First-principles data

Calculations on yttrium tungsten oxide (Y₃WO₇) (space group #20) with r²SCAN+U and HSE06 yield a maximum longitudinal piezoelectric coefficient e33* of 0.02 C/m², a maximum longitudinal piezoelectric strain constant of 0.1 pC/N, a largest piezoelectric shear constant d of 0.8 pC/N, an absolute value of the hydrostatic piezoelectric modulus dh of 0.0 pC/N, a maximum longitudinal g coefficient of 0.2 mV m/N and a (k_t²)_max of 0.0 %.

With r²SCAN+rVV10 and r²SCAN, we obtain for Cu₂MgSiTe₃S (space group #8) a maximum longitudinal piezoelectric coefficient e33* of 0.17 C/m², a maximum longitudinal piezoelectric strain constant of 2.9 pC/N, a largest piezoelectric shear constant d of 5.9 pC/N, an absolute value of the hydrostatic piezoelectric modulus dh of 1.1 pC/N, a maximum longitudinal g coefficient of 31.0 mV m/N and a (k_t²)_max of 0.3 %.

Calculations on Y2VO4(PO4) (space group I-4m2) with r2SCAN yield a maximum longitudinal piezoelectric coefficient e33* of 0.17 C/m², a maximum longitudinal piezoelectric strain constant of 1.7 pC/N, a largest piezoelectric shear constant d of 4.7 pC/N, an absolute value of the hydrostatic piezoelectric modulus dh of 0.0 pC/N, a maximum longitudinal g coefficient of 18.7 mV m/N and a (k_t²)_max of 0.1 %.

With r²SCAN+rVV10 and r²SCAN, we obtain for Zn₄TeSe₃ (space group #160) a maximum longitudinal piezoelectric coefficient e33* of 0.05 C/m², a maximum longitudinal piezoelectric strain constant of 0.3 pC/N, a largest piezoelectric shear constant d of 0.3 pC/N, an absolute value of the hydrostatic piezoelectric modulus dh of 0.5 pC/N, a maximum longitudinal g coefficient of 4.1 mV m/N and a (k_t²)_max of 0.0 %.

With r²SCAN+rVV10 and r²SCAN, we obtain for Ag2GeTeS2 (space group Imm2) a maximum longitudinal piezoelectric coefficient e33* of 0.40 C/m², a maximum longitudinal piezoelectric strain constant of 9.1 pC/N, a largest piezoelectric shear constant d of 16.0 pC/N, an absolute value of the hydrostatic piezoelectric modulus dh of 1.4 pC/N, a maximum longitudinal g coefficient of 87.8 mV m/N and a (k_t²)_max of 1.9 %.

With r²SCAN+rVV10 and r²SCAN, we obtain for Y2In2SeS3 (space group P3m1) a maximum longitudinal piezoelectric coefficient e33* of 1.13 C/m², a maximum longitudinal piezoelectric strain constant of 11.6 pC/N, a largest piezoelectric shear constant d of 8.2 pC/N, an absolute value of the hydrostatic piezoelectric modulus dh of 15.8 pC/N, a maximum longitudinal g coefficient of 25.2 mV m/N and a (k_t²)_max of 3.2 %.

Calculations on neodymium heptatantalate (NdTa₇O₁₉) (space group #188) with r2SCAN yield a maximum longitudinal piezoelectric coefficient e33* of 0.05 C/m², a maximum longitudinal piezoelectric strain constant of 2.6 pC/N, a largest piezoelectric shear constant d of 5.1 pC/N, an absolute value of the hydrostatic piezoelectric modulus dh of 0.0 pC/N, a maximum longitudinal g coefficient of 8.9 mV m/N and a (k_t²)_max of 0.0 %.

With r2SCAN, we obtain for magnesium cadmium sulfide (MgCdS₂) (space group #33) a maximum longitudinal piezoelectric coefficient e33* of 0.49 C/m², a maximum longitudinal piezoelectric strain constant of 10.0 pC/N, a largest piezoelectric shear constant d of 14.3 pC/N, an absolute value of the hydrostatic piezoelectric modulus dh of 0.0 pC/N, a maximum longitudinal g coefficient of 130 mV m/N and a (k_t²)_max of 3.6 %.

Calculations on LaZnFeSnO₆ (space group #7) with r²SCAN+U and HSE06 yield a maximum longitudinal piezoelectric coefficient e33* of 1.04 C/m², a maximum longitudinal piezoelectric strain constant of 11.0 pC/N, a largest piezoelectric shear constant d of 27.1 pC/N, an absolute value of the hydrostatic piezoelectric modulus dh of 8.1 pC/N, a maximum longitudinal g coefficient of 61.9 mV m/N and a (k_t²)_max of 3.1 %.

Calculations on BiB2O4(OH) (space group P31) with r2SCAN yield a maximum longitudinal piezoelectric coefficient e33* of 2.72 C/m², a maximum longitudinal piezoelectric strain constant of 17.0 pC/N, a largest piezoelectric shear constant d of 22.0 pC/N, an absolute value of the hydrostatic piezoelectric modulus dh of 19.9 pC/N, a maximum longitudinal g coefficient of 78.3 mV m/N and a (k_t²)_max of 22.9 %.

With r²SCAN+rVV10 and r²SCAN, we obtain for La₃CuGeSe₇ (space group #173) a maximum longitudinal piezoelectric coefficient e33* of 0.61 C/m², a maximum longitudinal piezoelectric strain constant of 13.9 pC/N, a largest piezoelectric shear constant d of 17.9 pC/N, an absolute value of the hydrostatic piezoelectric modulus dh of 1.1 pC/N, a maximum longitudinal g coefficient of 85.0 mV m/N and a (k_t²)_max of 2.7 %.

Calculations on silver scandium aluminum telluride (Ag₂ScAlTe₄) (space group #82) with r²SCAN+rVV10 and r²SCAN yield a maximum longitudinal piezoelectric coefficient e33* of 0.07 C/m², a maximum longitudinal piezoelectric strain constant of 3.7 pC/N, a largest piezoelectric shear constant d of 10.2 pC/N, an absolute value of the hydrostatic piezoelectric modulus dh of 0.0 pC/N, a maximum longitudinal g coefficient of 42.6 mV m/N and a (k_t²)_max of 0.1 %.

Calculations on lithium indium diphosphate (LiInP₂O₇) (space group #4) with r2SCAN yield a maximum longitudinal piezoelectric coefficient e33* of 0.12 C/m², a maximum longitudinal piezoelectric strain constant of 1.3 pC/N, a largest piezoelectric shear constant d of 3.5 pC/N, an absolute value of the hydrostatic piezoelectric modulus dh of 0.7 pC/N, a maximum longitudinal g coefficient of 25.2 mV m/N and a (k_t²)_max of 0.3 %.

With r2SCAN, we obtain for Zn₂VIO₇ (space group #7) a maximum longitudinal piezoelectric coefficient e33* of 1.03 C/m², a maximum longitudinal piezoelectric strain constant of 10.6 pC/N, a largest piezoelectric shear constant d of 24.0 pC/N, an absolute value of the hydrostatic piezoelectric modulus dh of 10.1 pC/N, a maximum longitudinal g coefficient of 81.9 mV m/N and a (k_t²)_max of 8.0 %.

With r²SCAN+U and HSE06, we obtain for Sr2CoGe2O7 (space group P-421m) a maximum longitudinal piezoelectric coefficient e33* of 0.08 C/m², a maximum longitudinal piezoelectric strain constant of 1.5 pC/N, a largest piezoelectric shear constant d of 4.2 pC/N, an absolute value of the hydrostatic piezoelectric modulus dh of 0.0 pC/N, a maximum longitudinal g coefficient of 18.2 mV m/N and a (k_t²)_max of 0.1 %.

With PBEsol+U, we obtain for bilayer calcium ruthenate (Ca₃Ru₂O₇) (space group #36) a maximum longitudinal piezoelectric coefficient e33* of 0.40 C/m², a maximum longitudinal piezoelectric strain constant of 3.9 pC/N, a largest piezoelectric shear constant d of 5.1 pC/N, an absolute value of the hydrostatic piezoelectric modulus dh of 0.1 pC/N, a maximum longitudinal g coefficient of 21.5 mV m/N and a (k_t²)_max of 0.4 %.

With r²SCAN+rVV10 and r²SCAN, we obtain for YInS2 (space group R3m) a maximum longitudinal piezoelectric coefficient e33* of 1.49 C/m², a maximum longitudinal piezoelectric strain constant of 23.2 pC/N, a largest piezoelectric shear constant d of 37.8 pC/N, an absolute value of the hydrostatic piezoelectric modulus dh of 28.8 pC/N, a maximum longitudinal g coefficient of 65.7 mV m/N and a (k_t²)_max of 7.0 %.

Calculations on BiNiRhO6 (space group P42nm) with r²SCAN+U and PBEsol+U yield a maximum longitudinal piezoelectric coefficient e33* of 0.57 C/m², a maximum longitudinal piezoelectric strain constant of 3.5 pC/N, a largest piezoelectric shear constant d of 8.4 pC/N, an absolute value of the hydrostatic piezoelectric modulus dh of 1.0 pC/N, a maximum longitudinal g coefficient of 11.6 mV m/N and a (k_t²)_max of 0.5 %.

Calculations on NaLa(CO₃)₂ (space group #26) with r2SCAN yield a maximum longitudinal piezoelectric coefficient e33* of 0.12 C/m², a maximum longitudinal piezoelectric strain constant of 1.5 pC/N, a largest piezoelectric shear constant d of 3.0 pC/N, an absolute value of the hydrostatic piezoelectric modulus dh of 0.2 pC/N, a maximum longitudinal g coefficient of 21.7 mV m/N and a (k_t²)_max of 0.1 %.

Calculations on zinc dichromate (ZnCr₂O₇) (space group #4) with r2SCAN yield a maximum longitudinal piezoelectric coefficient e33* of 0.21 C/m², a maximum longitudinal piezoelectric strain constant of 15.7 pC/N, a largest piezoelectric shear constant d of 16.8 pC/N, an absolute value of the hydrostatic piezoelectric modulus dh of 12.1 pC/N, a maximum longitudinal g coefficient of 344 mV m/N and a (k_t²)_max of 8.3 %.